## RhSbS3 (space group No. 62), F substituting for S (FS), site 4c at 0.17 0.25 0.49, in the growth that favours it most
r2SCAN with HSE06 band edges results
formation energy with Fermi level in mid gap: 1.24 eV

## Zr5Pt (space group Cm)
DFT (r2SCAN) results
absorption of a small sphere in water (400 to 700 nm): 13 μm²/μm³
absorption of a small sphere in water (700 to 1350 nm): 4.2 μm²/μm³

## fergusonite lutetium orthoniobate
Boltzmann equation in r2SCAN results
share of the lattice thermal conductivity that is tunnelling between modes at 300 K by the Boltzmann equation in r2SCAN: 8.39 %
ratio of the lattice thermal conductivity in r2SCAN at 300 K in the best direction to that in the worst: 1.37
lattice thermal conductivity in r2SCAN at 300 K in the worst direction: 4.06 W/(m K)
mean width of the phonons, as a share of their frequency, in r2SCAN at 300 K: 2.5 %
mean lattice thermal conductivity at 300 K by the Boltzmann equation in r2SCAN: 4.96 W/(m K)

## BaAg2ZnF6 (space group No. 14)
DFT (r2SCAN) results
remark: has imaginary modes; without LO-TO splitting
highest zone-center phonon: 443 cm⁻¹

## NaMn2VF8 (space group No. 65)
r2SCAN + SOC results
orbital moments (spins along c, V): -0.044 μB
orbital moments (spins along a, V): -0.042 μB

## NiGaV3Se8 (space group R3m)
DFT (r2SCAN) results
energy above hull: 5 meV/atom
cohesive energy: 4.00 eV/atom
density: 5.61 g/cm³

## C6H6Au2N4Sn (space group C2/c)
r2SCAN+rVV10 results
nearest neighbours (C–H): 1.09 Å
nearest neighbours (C–N): 1.16 Å
nearest neighbours (Au–C): 1.97 Å
nearest neighbours (Sn–C): 2.11 Å

## Ba3In2Si3 (space group No. 63)
DFT (r2SCAN) results
mean Bader charge (Ba): 1.18 e
mean Bader charge (In): -0.01 e
mean Bader charge (Si): -1.17 e

## Hf4Pt2In5 (space group P2/m), (10-1) surface
DFT (r2SCAN) results
work function: 4.43 eV

## ZrCoBN (space group No. 129)
DFT (r2SCAN) results
magnetic moment: 0.00 μB per atom

## RbK4AgSb2 (space group R-3m)
DFT (PBEsol) results
remark: without LO-TO splitting
highest zone-center phonon: 190 cm⁻¹

## RbCdZrF7 (space group Cmcm)
DFT (r2SCAN) results
remark: has imaginary modes
most imaginary phonon frequency: -45 cm-1
highest phonon frequency: 601 cm-1
highest longitudinal phonon frequency at gamma: 601 cm-1

## La6NiRh2 (space group No. 14)
DFT (r2SCAN) results
mean Bader charge (La): 0.88 e
mean Bader charge (Ni): -1.47 e
mean Bader charge (Rh): -1.91 e

## Ag2In (space group No. 15)
DFT (r2SCAN) results
formation energy: -0.04 eV per atom

## Sr2LaF7 (space group P3m1)
DFT (r2SCAN) results
remark: without LO-TO splitting
highest zone-center phonon: 422 cm⁻¹

## melt-quenched amorphous In0.14Ge0.22Se0.06S0.58
r2SCAN+rVV10 results
remark: a learned potential made the glass
density: 3.519 g/cm³
Young's modulus: 26.994 GPa
mean coordination: 2.937
mean bond length: 2.376 Å
formation energy: -0.384 eV/atom

## MgCoF4 (space group No. 109)
r2SCAN+U results
rms displacement along one axis at 298 K (Mg): 0.080 Å
rms displacement along one axis at 298 K (Co): 0.078 Å
rms displacement along one axis at 298 K (F): 0.099 Å

## 4H-SnS2 (space group P63mc), interstitial S
r2SCAN+rVV10 with HSE06 band edges results
remark: further charges may be stable
unpaired electrons (charge +4): 0.00
unpaired electrons (charge +3): 1
unpaired electrons (charge +2): 0.00
unpaired electrons (charge 0): 0.00

## CdSO4·H2O (space group No. 14)
DFT (r2SCAN) results
electron Frohlich coupling: 3.21
electron polaron binding: 155 meV
electron polaron mass: 1.0 m_e
hole Frohlich coupling: 7.03
mean longitudinal polar phonon: 46 meV

## CaRu2P2 (space group No. 139)
PET-OMat-S (machine-learned potential) results
remark: without LO-TO splitting
highest zone-center phonon: 360 cm⁻¹

## Sr2MnPt3Sb4 (space group P-4m2)
DFT (r2SCAN) results
quadrupole coupling size (Mn): 3.87 MHz
highest NQR line (Mn): 1.16 MHz

## TaMoGaC (space group No. 187)
DFT (r2SCAN) results
volume: 13.8 Å³ per atom

## Pd2CuAl (space group I4/mmm)
DFT (r2SCAN) results
formation energy: -0.65 eV per atom

## ScNi4Cu (space group No. 216), at 6 GPa
DFT (r2SCAN) results
volume: 11.8 Å³ per atom

## Ca2BiF (space group P21/c), C on Bi's site, in the growth that favours it most
r2SCAN+rVV10 with HSE06 band edges results
remark: further charges may be stable
formation energy with Fermi level at valence band top (charge +3): 4.13 eV
formation energy with Fermi level at valence band top (charge +2): 3.92 eV
formation energy with Fermi level at valence band top (charge +1): 4.09 eV
formation energy with Fermi level at valence band top (charge 0): 3.37 eV
formation energy with Fermi level at valence band top (charge -1): 3.84 eV

## BaAgTeF (space group P4/nmm), Te 3d5/2 core level
hybrid DFT (HSE06) results
binding energy from the valence band top: 569.00 eV

## Rb2LiInAs2 (space group No. 72)
r2SCAN+rVV10 results
band centre from the valence band top (filled shells, As 4s): -9.67 eV
electrons per atom (filled shells, As 4p): 4.3
band centre from the valence band top (filled shells, As 4p): -1.50 eV

## Sr3Pd7Cu2 (space group R-3m), at 2.5 GPa
hybrid DFT (HSE06) results
density of states within about 0.4 eV of the Fermi level: 0.212 states/eV per atom

## SrLaNi2As2 (space group P-3m1)
DFT (r2SCAN) results
plasma frequency: 3.21 eV
rms Fermi velocity: 5.30 ×10⁵ m/s
resistivity times mean free path: 25.9 ×10⁻¹⁶ Ω m²
lowest plasma frequency: 0.45 eV
highest plasma frequency: 3.92 eV
resistivity times mean free path along best axis: 17.4 ×10⁻¹⁶ Ω m²

## ReAlGe (space group No. 107)
DFT (r2SCAN) results
mean Bader charge (Re): -1.71 e
mean Bader charge (Al): 2.06 e
mean Bader charge (Ge): -0.34 e

## Ni9Sn2Te (space group No. 123)
DFT (r2SCAN) results
colour CIELAB (L*): 82
colour CIELAB (a*): 1
colour CIELAB (b*): 13
colour CIELAB (C*): 13

## CaLaY2Sb4 (space group No. 10)
r2SCAN+rVV10 results
permittivity at 633 nm (ε1): 4.9
permittivity at 633 nm (ε2): 7.6